First-principles data

NbSiC2 [P3m1] by PET-OMat-S (machine-learned potential) => unit cell volume 149.6 Å³, number of formula units Z 3
GeSiO4 [P3121] by HSE06 => unit cell volume 242.3 Å³, number of atoms in the cell 18
Ag6 Ti1 Y2 [P6/mmm] by MACE-MPA-0 (machine-learned potential) => unit cell volume (9 atoms) 188.9 Å³
Mn3 Pd1 [Pm-3n] by r²SCAN => unit cell volume 118.0 Å³, number of atoms in the cell 8
MgSi [Pnma] by PBEsol => unit cell volume 149.4 Å³, number of formula units Z 4
AgAuO·H2O [P1] by r²SCAN+rVV10 => unit cell volume (Z = 12) 769.0 Å³, volume per atom 10.68 Å³
I1 Se1 [Aea2] by r²SCAN+D3(BJ) => unit cell volume 557.1 Å³, number of atoms in the cell 16
Al1 In1 K2 Te4 [I-42m] by r²SCAN => unit cell volume (16 atoms) 544.7 Å³
O6 Sn2 Ti1 Zr1 [Amm2] by PBE => unit cell volume 291.1 Å³, number of formula units Z 2, volume per atom 14.56 Å³
Al1 P1 S4 [I222] by rev-vdW-DF2 => unit cell volume (12 atoms) 289.1 Å³, volume per atom 24.09 Å³
Ga13 Nb5 [Cmmm] by r²SCAN => unit cell volume 571.7 Å³, number of atoms in the cell 36, volume per atom 15.88 Å³
Ag2GeTe2S [Cmc21] by r²SCAN+rVV10 => unit cell volume (Z = 4) 657.4 Å³
Br6 F3 La2 Y1 [C2/m] by r²SCAN+D3(BJ)-ATM => unit cell volume 736.4 Å³, number of atoms in the cell 24
Cu1 In1 P2 Se6 [P-31c] by PBE+D3(BJ) => unit cell volume (Z = 2) 452.9 Å³, volume per atom 22.64 Å³
Pt1 Rh2 Zn1 [Cmmm] by PET-MAD-S 1.6 (machine-learned potential) => unit cell volume (8 atoms) 111.8 Å³
Mg1 Pb2 S5 Sn2 [R-3m] by r²SCAN => unit cell volume (hexagonal axes, 30 atoms) 722.3 Å³
Al4 Ru1 Y1 [Pmma] by r²SCAN => unit cell volume 216.5 Å³, number of atoms in the cell 12
MoIr2Rh4Ga [P4/mmm] by PBEsol => unit cell volume (Z = 1) 110.7 Å³
La10ZnAgPb6 [P-31m] by HSE06 => unit cell volume (18 atoms) 585.4 Å³
O4 Ta1 Y1 [I4_1/amd] by r²SCAN => unit cell volume (24 atoms) 351.7 Å³, volume per atom 14.65 Å³
Gd1 Mg2 Rh1 [Cmcm] by r²SCAN => unit cell volume (Z = 4) 346.1 Å³
SrNb [Pbcm] by r²SCAN => unit cell volume (32 atoms) 1138 Å³, volume per atom 35.56 Å³
rock-salt MgS by r²SCAN => unit cell volume (Z = 4) 140.1 Å³, volume per atom 17.52 Å³
Hg2 Mg1 Se1 Te2 [Imm2] by PBEsol => unit cell volume 382.2 Å³, number of atoms in the cell 12, volume per atom 31.85 Å³